Calculated properties

| Crystal | Space group | System | Method | Remark | Result |
|---|---|---|---|---|---|
| Ag2F8Sr | I422, no. 97 | holes | r²SCAN+SOC | - | Seebeck coefficient at 600 K (doping 1e+18 per cm³) 812 μV/K; Seebeck coefficient at 600 K (doping 1e+19 per cm³) 614 μV/K; Seebeck coefficient at 600 K (doping 1e+20 per cm³) 417 μV/K; Seebeck coefficient at 600 K (doping 1e+21 per cm³) 230 μV/K |
| vacancy-ordered double perovskite cesium hexachlorostannate | - | holes | r²SCAN+SOC | - | Seebeck coefficient at 600 K (doping 1e+18 per cm³) 796 μV/K; Seebeck coefficient at 600 K (doping 1e+19 per cm³) 597 μV/K; Seebeck coefficient at 600 K (doping 1e+20 per cm³) 399 μV/K; Seebeck coefficient at 600 K (doping 1e+21 per cm³) 202 μV/K |
| InO6TeY | P-31c, no. 163 | conduction-band electrons | r²SCAN+SOC | - | Seebeck coefficient at 600 K (doping 1e+18 per cm³) -472 μV/K; Seebeck coefficient at 600 K (doping 1e+19 per cm³) -277 μV/K; Seebeck coefficient at 600 K (doping 1e+20 per cm³) -110 μV/K |
| strontium nitride chloride | R-3m, no. 166 | conduction-band electrons | r²SCAN+SOC | - | Seebeck coefficient at 600 K (doping 1e+18 per cm³) -617 μV/K; Seebeck coefficient at 600 K (doping 1e+19 per cm³) -419 μV/K; Seebeck coefficient at 600 K (doping 1e+20 per cm³) -227 μV/K; Seebeck coefficient at 600 K (doping 1e+21 per cm³) -79 μV/K |
| K2GeSe3 | P-1 | holes | HSE06+SOC | - | Seebeck coefficient at 600 K (doping 1e+18 per cm³) 718 μV/K; Seebeck coefficient at 600 K (doping 1e+19 per cm³) 520 μV/K; Seebeck coefficient at 600 K (doping 1e+20 per cm³) 322 μV/K; Seebeck coefficient at 600 K (doping 1e+21 per cm³) 134 μV/K |
| DyAgTe2 | P-421m | electrons | r²SCAN+SOC | The undoped crystal's own electrons and holes change the coefficient by 10 μV/K or more up to 10¹⁸ per cm³ at 900 K, and the second set's often at heavier doping and lower temperature too. Those values hang on the gap, and on giving electrons and holes the same relaxation time. r2SCAN usually makes a gap too narrow. In the DFT code and without spin-orbit coupling, HSE06 gives these bands a gap of 1.42 eV | Seebeck coefficient at 600 K (doping 1e+18 per cm³) -593 μV/K; Seebeck coefficient at 600 K (doping 1e+19 per cm³) -397 μV/K; Seebeck coefficient at 600 K (doping 1e+20 per cm³) -220 μV/K; Seebeck coefficient at 600 K (doping 1e+21 per cm³) -94 μV/K |
| AlGaSb2 | P-4m2, no. 115 | holes | r²SCAN+SOC | The undoped crystal's own electrons and holes change the coefficient by 10 μV/K or more up to 10¹⁸ per cm³ at 600 K and up to 10¹⁹ at 900 K, and the second set's often at heavier doping and lower temperature too. Those values hang on the gap, and on giving electrons and holes the same relaxation time. r2SCAN usually makes a gap too narrow. HSE06 gives these bands a gap of 0.86 eV | Seebeck coefficient at 600 K (doping 1e+18 per cm³) 493 μV/K; Seebeck coefficient at 600 K (doping 1e+19 per cm³) 314 μV/K; Seebeck coefficient at 600 K (doping 1e+20 per cm³) 144 μV/K; Seebeck coefficient at 600 K (doping 1e+21 per cm³) 56 μV/K |
| Bi2TiO5 | Cmc21 | electrons | r²SCAN+SOC | - | Seebeck coefficient at 600 K (doping 1e+18 per cm³) -552 μV/K; Seebeck coefficient at 600 K (doping 1e+19 per cm³) -356 μV/K; Seebeck coefficient at 600 K (doping 1e+20 per cm³) -174 μV/K; Seebeck coefficient at 600 K (doping 1e+21 per cm³) -47 μV/K |
| SrAs3 | C2/m | electrons | r²SCAN+SOC | The undoped crystal's own electrons and holes change the coefficient by 10 μV/K or more up to 10²⁰ per cm³ at 300 K, up to 10²⁰ at 600 K and up to 10²⁰ at 900 K, and the second set's often at heavier doping and lower temperature too. Those values, of which some even have their sign reversed, hang on the overlap, and on giving electrons and holes the same relaxation time. r2SCAN can close a real gap | Seebeck coefficient at 600 K (doping 1e+18 per cm³) 6 μV/K; Seebeck coefficient at 600 K (doping 1e+19 per cm³) 4 μV/K; Seebeck coefficient at 600 K (doping 1e+20 per cm³) -24 μV/K; Seebeck coefficient at 600 K (doping 1e+21 per cm³) -68 μV/K |
| Zn4B6O13 | I-43m | electrons | r²SCAN+SOC | - | Seebeck coefficient at 600 K (doping 1e+18 per cm³) -526 μV/K; Seebeck coefficient at 600 K (doping 1e+19 per cm³) -330 μV/K; Seebeck coefficient at 600 K (doping 1e+20 per cm³) -150 μV/K; Seebeck coefficient at 600 K (doping 1e+21 per cm³) -39 μV/K |
| BaSnSi2O6 | Cmcm | electrons | r²SCAN+SOC | - | Seebeck coefficient at 600 K (doping 1e+18 per cm³) -625 μV/K; Seebeck coefficient at 600 K (doping 1e+19 per cm³) -427 μV/K; Seebeck coefficient at 600 K (doping 1e+20 per cm³) -236 μV/K; Seebeck coefficient at 600 K (doping 1e+21 per cm³) -86 μV/K |
| sodium borohydride | P42/nmc, no. 137 | holes | r²SCAN+SOC | - | Seebeck coefficient at 600 K (doping 1e+18 per cm³) 783 μV/K; Seebeck coefficient at 600 K (doping 1e+19 per cm³) 585 μV/K; Seebeck coefficient at 600 K (doping 1e+20 per cm³) 388 μV/K; Seebeck coefficient at 600 K (doping 1e+21 per cm³) 206 μV/K |
| Ca2Na3O6Ta | Fddd, no. 70 | holes | HSE06+SOC | - | Seebeck coefficient at 600 K (doping 1e+18 per cm³) 830 μV/K; Seebeck coefficient at 600 K (doping 1e+19 per cm³) 632 μV/K; Seebeck coefficient at 600 K (doping 1e+20 per cm³) 433 μV/K; Seebeck coefficient at 600 K (doping 1e+21 per cm³) 237 μV/K |
| PtSSe | P3m1, no. 156 | holes | HSE06+SOC | - | Seebeck coefficient at 600 K (doping 1e+18 per cm³) 423 μV/K; Seebeck coefficient at 600 K (doping 1e+19 per cm³) 373 μV/K; Seebeck coefficient at 600 K (doping 1e+20 per cm³) 194 μV/K; Seebeck coefficient at 600 K (doping 1e+21 per cm³) 68 μV/K |
| BaMgSnSb2 | Cmc21 | electrons | r²SCAN+SOC | The undoped crystal's own electrons and holes change the coefficient by 10 μV/K or more up to 10²⁰ per cm³ at 300 K, up to 10²⁰ at 600 K and up to 10²⁰ at 900 K, and the second set's often at heavier doping and lower temperature too. Those values hang on the overlap, and on giving electrons and holes the same relaxation time. r2SCAN can close a real gap. HSE06 gives these bands no gap | Seebeck coefficient at 600 K (doping 1e+18 per cm³) -12 μV/K; Seebeck coefficient at 600 K (doping 1e+19 per cm³) -12 μV/K; Seebeck coefficient at 600 K (doping 1e+20 per cm³) -16 μV/K; Seebeck coefficient at 600 K (doping 1e+21 per cm³) -29 μV/K |
| monopotassium phosphoramidate | P21/c, no. 14 | conduction-band electrons | HSE06+SOC | - | Seebeck coefficient at 600 K (doping 1e+18 per cm³) -508 μV/K; Seebeck coefficient at 600 K (doping 1e+19 per cm³) -312 μV/K; Seebeck coefficient at 600 K (doping 1e+20 per cm³) -135 μV/K |